r2SCAN gives NiMnP in P-62m a Cv (T = 50 K) of 10.8 J/(mol K), a Cv (T = 100 K) of 35.4 J/(mol K), a Cv (T = 200 K) of 59.1 J/(mol K), a Cv (T = 298 K) of 66.9 J/(mol K), a Cv (T = 600 K) of 72.6 J/(mol K) and a Cv (T = 1000 K) of 74.1 J/(mol K). r2SCAN predicts that Cu3KS2 in C2/m has a Cv (T = 50 K) of 57.0 J/(mol K), a Cv (T = 100 K) of 100.8 J/(mol K), a Cv (T = 200 K) of 132.6 J/(mol K), a Cv (T = 298 K) of 141.0 J/(mol K), a Cv (T = 600 K) of 147.6 J/(mol K) and a Cv (T = 1000 K) of 148.8 J/(mol K). r²SCAN+rVV10 predicts that K2GeSe3 in P-1 has a Cv (T = 50 K) of 69.0 J/(mol K), a Cv (T = 100 K) of 111.6 J/(mol K), a Cv (T = 200 K) of 136.8 J/(mol K), a Cv (T = 298 K) of 143.4 J/(mol K), a Cv (T = 600 K) of 148.2 J/(mol K) and a Cv (T = 1000 K) of 148.8 J/(mol K). r2SCAN gives Ag2SiF6 in C2/m a Cv (T = 50 K) of 63.9 J/(mol K), a Cv (T = 100 K) of 99.9 J/(mol K), a Cv (T = 200 K) of 150.3 J/(mol K), a Cv (T = 298 K) of 179.1 J/(mol K), a Cv (T = 600 K) of 210.6 J/(mol K) and a Cv (T = 1000 K) of 218.7 J/(mol K). r²SCAN+rVV10 predicts that HgCd3Te4 in I-42m has a Cv (T = 50 K) of 110.4 J/(mol K), a Cv (T = 100 K) of 165.6 J/(mol K), a Cv (T = 200 K) of 189.6 J/(mol K), a Cv (T = 298 K) of 195.2 J/(mol K), a Cv (T = 600 K) of 198.4 J/(mol K) and a Cv (T = 1000 K) of 199.2 J/(mol K). r2SCAN gives GaBaGeH in P3m1 a Cv (T = 50 K) of 31.6 J/(mol K), a Cv (T = 100 K) of 56.0 J/(mol K), a Cv (T = 200 K) of 70.4 J/(mol K), a Cv (T = 298 K) of 77.2 J/(mol K), a Cv (T = 600 K) of 90.0 J/(mol K) and a Cv (T = 1000 K) of 95.6 J/(mol K). r2SCAN gives Na2CuP in Cmcm a Cv (T = 50 K) of 28.0 J/(mol K), a Cv (T = 100 K) of 62.4 J/(mol K), a Cv (T = 200 K) of 86.4 J/(mol K), a Cv (T = 298 K) of 93.2 J/(mol K), a Cv (T = 600 K) of 98.0 J/(mol K) and a Cv (T = 1000 K) of 99.2 J/(mol K). r²SCAN+rVV10 predicts that SnHfSe4 in C2/m has a Cv (T = 50 K) of 60.6 J/(mol K), a Cv (T = 100 K) of 110.4 J/(mol K), a Cv (T = 200 K) of 137.4 J/(mol K), a Cv (T = 298 K) of 144.0 J/(mol K), a Cv (T = 600 K) of 148.2 J/(mol K) and a Cv (T = 1000 K) of 149.4 J/(mol K). r2SCAN gives TaRu3 in P-6m2 a Cv (T = 50 K) of 26.0 J/(mol K), a Cv (T = 100 K) of 63.6 J/(mol K), a Cv (T = 200 K) of 88.0 J/(mol K), a Cv (T = 298 K) of 94.4 J/(mol K), a Cv (T = 600 K) of 98.4 J/(mol K) and a Cv (T = 1000 K) of 99.2 J/(mol K). r²SCAN+U gives FeZnSi2O6 in C2/c a Cv (T = 50 K) of 23 J/(mol K), a Cv (T = 100 K) of 67 J/(mol K), a Cv (T = 200 K) of 130 J/(mol K), a Cv (T = 298 K) of 168 J/(mol K), a Cv (T = 600 K) of 219 J/(mol K) and a Cv (T = 1000 K) of 237 J/(mol K). r2SCAN predicts that LaBa2SbO6 in C2/m has a Cv (T = 50 K) of 58 J/(mol K), a Cv (T = 100 K) of 115 J/(mol K), a Cv (T = 200 K) of 178 J/(mol K), a Cv (T = 298 K) of 208 J/(mol K), a Cv (T = 600 K) of 237 J/(mol K) and a Cv (T = 1000 K) of 245 J/(mol K). r²SCAN+U gives manganese orthostannate (Mn2SnO4) in Imma a Cv (T = 50 K) of 19.6 J/(mol K), a Cv (T = 100 K) of 56.0 J/(mol K), a Cv (T = 200 K) of 111.3 J/(mol K), a Cv (T = 298 K) of 138.6 J/(mol K), a Cv (T = 600 K) of 163.8 J/(mol K) and a Cv (T = 1000 K) of 170.8 J/(mol K).